Computed values

BiMgInBr6 (P-31c, no. 163)
functional: r²SCAN+rVV10 shifted to the HSE06 gap
direct-transition absorption onset at α = 1 × 10⁴ cm⁻¹: 3.14 eV
calculated energy difference ΔE (absorption onset minus band gap): 0.10 eV
direct-transition absorption onset at α = 10 × 10⁴ cm⁻¹: 3.35 eV
optical absorption coefficient for vertical transitions at a wavelength of 589 nm: 0.00 per μm
ideal solar cell efficiency for a 0.5 μm thick absorber with direct absorption only: 3.1 %

La5Sb2As2 (Cmce, no. 64)
functional: r²SCAN+rVV10
electric field gradient (EFG) V_zz at antimony nuclei: -7.53 ×10²¹ V/m²
Sb-site field-gradient asymmetry parameter: 0.85
magnitude of the Sb quadrupole coupling constant: 98.9 MHz
highest Sb NQR frequency: 26.8 MHz
electric field gradient (EFG) V_zz at arsenic nuclei: -1.30 ×10²¹ V/m²
As-site field-gradient asymmetry parameter: 0.00

VW (P4/nmm, no. 129)
functional: DFT-r2SCAN
heat of formation: -0.06 eV/atom

ZnIn5Ga (C2/c, no. 15)
functional: DFT-r2SCAN
magnitude of the Ga quadrupole coupling constant: 22.6 MHz
highest Ga NQR frequency: 11.5 MHz